First-principles data

According to DFT-PBEsol, LaIrCoO6 (space group P312) has a unit-cell volume (9 atoms) of 112.5 Å³ and a volume per atom of 12.51 Å³.
At the MACE-MPA-0 (machine-learned potential) level, EuPtAlZn2 (space group Imm2) shows a unit-cell volume (Z = 2) of 197.2 Å³ and a volume per atom of 19.72 Å³.
According to DFT-r2SCAN, Ti2NbV2Fe (space group C2/m) has a unit cell volume (Z = 2) of 180.0 Å³ and a volume per atom of 15.00 Å³.
At the DFT-r2SCAN level, Ac3Cu4Si4 (space group P-4m2) shows a volume of the unit cell of 229.9 Å³ and a number of atoms in the cell of 11.
At the DFT-r2SCAN level, Be3AlN3 (space group P-31m) shows a unit cell volume (Z = 2) of 102.1 Å³ and a volume per atom of 7.290 Å³.
At the SevenNet-l3i5 (machine-learned potential) level, Ba2SrLu4O9 (space group R32) shows a conventional cell volume (hexagonal axes) of 772.7 Å³, a number of atoms in the cell of 48 and a volume per atom of 16.10 Å³.
According to RPBE, InAl5P6 (space group P3m1) has a conventional cell volume (12 atoms) of 266.5 Å³ and a volume per atom of 22.21 Å³.
According to SevenNet-0 (machine-learned potential), Hg4ZnS4Se (space group R3m) has a cell volume V (hexagonal axes, 30 atoms) of 791.7 Å³.
At the DFT-r2SCAN level, Ba3Ga2 (space group C2/c) shows a unit cell volume (Z = 4) of 739.0 Å³ and a volume per atom of 36.95 Å³.
According to DFT (LDA), La4Ni3O10 (space group Cmce) has a cell volume V of 770.4 Å³ and a number of atoms in the cell of 68.
At the DFT-r2SCAN level, LaCu2 (space group I41/amd) shows a unit cell volume (Z = 4) of 250.4 Å³.
At the r2SCAN+rVV10 level, GeSi2As3 (space group C2/m) shows a unit cell volume (Z = 4) of 556.1 Å³.
At the DFT-r2SCAN level, CaInAlCl2F4 (space group C2) shows a unit cell volume of 369.0 Å³, a number of formula units Z of 2 and a volume per atom of 20.50 Å³.
At the DFT-r2SCAN level, KBiF4 (space group I41/amd) shows a unit-cell volume of 389.3 Å³ and a number of atoms in the cell of 24.
According to DFT-r2SCAN, RuGaO4 (space group P21/c) has a unit cell volume (12 atoms) of 125.0 Å³ and a volume per atom of 10.42 Å³.
According to DFT-r2SCAN, K2TeI4 (space group I4/mmm) has a unit cell volume (Z = 2) of 631.5 Å³.
At the DFT-r2SCAN level, CsKZn2P2 (space group P-3m1) shows a unit cell volume of 157.5 Å³ and a number of atoms in the cell of 6.
At the r2SCAN+rVV10 level, KGe2Cl5 (space group I4/mcm) shows a unit cell volume of 813.1 Å³, a number of formula units Z of 4 and a volume per atom of 25.41 Å³.
At the r2SCAN+D3(BJ) level, V2Pt2S6TeSe (space group Cm) shows a volume of the conventional unit cell of 470.5 Å³, a number of atoms in the cell of 24 and a volume per atom of 19.61 Å³.
At the DFT (LDA) level, NbO2 (space group I41/amd) shows a unit cell volume (12 atoms) of 136.7 Å³.
According to DFT-PBE, MnP-type NiSi (space group Pnma) has a cell volume V (Z = 4) of 97.76 Å³.
At the DFT-PBEsol level, ZrSiO4 (space group Pmc21) shows a conventional cell volume of 179.8 Å³ and a number of atoms in the cell of 12.
At the LAK level, HfZrGe2As2 (space group P4mm) shows a unit cell volume of 115.5 Å³ and a number of formula units Z of 1.
At the HSEsol level, NaLi2ScP2 (space group P-3m1) shows a unit cell volume of 97.62 Å³ and a number of atoms in the cell of 6.